Computed values

Formula; Method; Remark; Static permittivity of the film along the normal
AlF3(11-20) [R-3c]/WSe2 monolayer; r2SCAN+rVV10; this method missed its lab check; 4.78